First-principles data

Crystal, Space group, Theory, Remark, Highest zone-center phonon frequency [cm⁻¹]
GaAl2BN4, I-42m, PET-MAD-S 1.6+D3(BJ) (machine-learned potential), without LO-TO splitting, 806